Calculated properties

formula & space group & theory & result \\
\hline
MgTiIn2 & P4/mmm & DFT-r2SCAN & convex hull distance ΔE_hull 67 meV atom⁻¹; atomisation energy per atom 2.95 eV/atom; DOS(E_F) 0.52 per eV per atom; Sommerfeld constant without mass enhancement 4.88 mJ/(mol K²); D_calc 6.04 g/cm3 \\
CaRuIrAs2 & I-4m2 & DFT-r2SCAN & convex hull distance ΔE_hull 32 meV atom⁻¹; atomisation energy per atom 4.95 eV/atom; DOS(E_F) 0.37 per eV per atom; Sommerfeld constant without mass enhancement 4.35 mJ/(mol K²); D_calc 8.54 g/cm3; E_form (SOC) -0.689 eV/atom \\
MnCoPtZn & F-43m & DFT-r2SCAN & convex hull distance ΔE_hull 71 meV atom⁻¹; atomisation energy per atom 4.14 eV/atom; DOS(E_F) 0.31 per eV per atom; Sommerfeld constant without mass enhancement 2.92 mJ/(mol K²); D_calc 11.47 g/cm3; E_form (SOC) -0.357 eV/atom \\
TiCoGa & No. 189 & DFT-r2SCAN & convex hull distance ΔE_hull 47 meV atom⁻¹; atomisation energy per atom 4.55 eV/atom; DOS(E_F) 0.51 per eV per atom; Sommerfeld constant without mass enhancement 3.57 mJ/(mol K²); D_calc 7.27 g/cm3 \\
Nb3W2Mo & No. 65 & DFT-r2SCAN & convex hull distance ΔE_hull 17 meV atom⁻¹; atomisation energy per atom 6.88 eV/atom; DOS(E_F) 0.55 per eV per atom; Sommerfeld constant without mass enhancement 7.80 mJ/(mol K²); D_calc 12.26 g/cm3; E_form (SOC) -0.058 eV/atom \\
KRe7O17(PO4)2 & No. 8 & DFT-r2SCAN & convex hull distance ΔE_hull 8 meV atom⁻¹; atomisation energy per atom 5.66 eV/atom; DOS(E_F) 0.26 per eV per atom; Sommerfeld constant without mass enhancement 21.7 mJ/(mol K²); D_calc 6.45 g/cm3; E_form (SOC) -1.896 eV/atom \\
Y3Rh2PdIn3 & No. 189 & DFT-r2SCAN & convex hull distance ΔE_hull 6 meV atom⁻¹; atomisation energy per atom 4.69 eV/atom; DOS(E_F) 0.57 per eV per atom; Sommerfeld constant without mass enhancement 12.15 mJ/(mol K²); D_calc 8.00 g/cm3 \\
La2IrCuAs2O2 & No. 115 & DFT-r2SCAN & convex hull distance ΔE_hull 43 meV atom⁻¹; atomisation energy per atom 5.74 eV/atom; DOS(E_F) 0.39 per eV per atom; Sommerfeld constant without mass enhancement 7.44 mJ/(mol K²); D_calc 8.14 g/cm3; E_form (SOC) -1.955 eV/atom \\